Simulation summary

Compound, Space group, Functional, Result
In on Ga2AsP(110), -, r²SCAN, interfacial energy per unit area (γ_int) 0.32 J m⁻²
CON₆, "Pnma, #62", r2SCAN+rVV10, energy separation between the two highest valence bands 0.00 eV